According to r²SCAN+U, Ce2SrRb3O6 (C2/m) has a current spin polarisation P of 100 %.

According to r²SCAN+U, AlCo3O6 (C2/m) has a current spin polarisation P of -100 %.